Computed values

rutile-type ZrO₂ by r2SCAN+rVV10 -> net moment 0.00 μB/formula unit
perovskite CaCoH₃ by DFT-r2SCAN -> magnetic moment 0.00 μB/formula unit
BiMgO₃ [P2₁/c, #14] by DFT-r2SCAN -> net moment per formula unit 0.00 μB
Pd₅CdAs [P4/mmm, #123] by r2SCAN+rVV10 -> total spin moment per formula unit 0.00 μB
CsFeCrO₄ [Pna2₁, #33] by r2SCAN+U -> net magnetic moment 3.00 μB per formula unit
Ca₃Y₂Te₂SeS₂ [R3m, #160] by DFT-r2SCAN -> total spin moment per formula unit 0.00 μB
NaYbS₂ [R-3m, #166] by optB86b-vdW (remark: in its own antiferromagnetic order) -> total magnetic moment 0.00 μB per formula unit
Rb₈BaLa₆HfO₁₆ [C2/m, #12] by r2SCAN+rVV10 -> magnetic moment per formula unit 0.00 μB
CsNiRhF₆ [Imma, #74] by PBE+U -> magnetic moment per formula unit 0.00 μB
Cd₂Ti₃O₈ [P6₃mc, #186] by DFT-r2SCAN -> net magnetic moment 0.00 μB/formula unit
BaCdOS [Pnma, #62] by DFT-r2SCAN -> magnetic moment 0.00 μB per formula unit
Hf₂TiN₃ [I4/mmm, #139] by DFT-r2SCAN -> net magnetic moment per f.u. 0.00 Bohr magnetons
Fe₂MnNi [Fm-3m, #225] by DFT (LDA) (remark: another spin order may be lower) -> magnetic moment 7.15 μB per formula unit
Cu₂CdGeTe₃Se [Cm, #8] by r2SCAN+rVV10 -> total magnetic moment per formula unit 0.00 μB
V₂CrC₃ [P6₃/mmc, #194] by DFT-PBE -> magnetic moment per formula unit 0.00 μB
Co2NiPt3 [Cmmm] by DFT-r2SCAN -> net magnetic moment 6.22 μB/formula unit
ZnInHfN3 [Pm] by DFT-r2SCAN -> magnetic moment 0.00 μB/formula unit
Cs₂Hg₃Po₄ [C222, #21] by r2SCAN+rVV10 -> net magnetic moment 0.00 μB per formula unit
Na₂SrO₂ [P-3m1, #164] by r2SCAN+rVV10 -> net moment 0.00 μB/formula unit
monoclinic CrCl₃ by r2SCAN+D3 (remark: D3 may have made this false) -> magnetic moment 3.0 μB per formula unit
Mn₂SSe [P-6m2, #187] by LAK -> total spin moment 0.00 μB per formula unit
Cs2Sn2O3 [Pnma] by DFT-r2SCAN -> total spin moment 0.00 μB per formula unit
Nb₂Co₄Al₃ [P-3m1, #164] by DFT (LDA) (remark: another spin order may be lower) -> net moment 0.85 μB/formula unit
La₂Ni₂I [I4/mmm, #139] by DFT-r2SCAN -> net moment per formula unit 0.00 μB
TlCrBr3 [C2/c] by r2SCAN+rVV10 -> net magnetic moment per f.u. 0.00 Bohr magnetons
ZrAuZn [P6₃/mmc, #194] by DFT-r2SCAN -> net magnetic moment 0.00 μB/formula unit
GdMgNiSn [F-43m, #216] by DFT-PBE -> total magnetic moment 0.00 μB/formula unit
CdRhF₆ [R-3, #148] by DFT-PBEsol -> M_tot 1.00 μB per formula unit
MnHg2Pb2 [Fmmm] by DFT-PBE (remark: another spin order may be lower) -> net magnetic moment per f.u. 2.67 Bohr magnetons
InCl3 [P63/mcm] by r2SCAN+rVV10 -> net magnetic moment 0.00 μB per formula unit
Zr₂NbGe₂ [P4/mbm, #127] by DFT-r2SCAN -> total magnetic moment 0.00 μB/formula unit
Hf₃Zr₃CoTe₂ [P-62m, #189] by r2SCAN+rVV10 -> magnetic moment 0.00 μB per formula unit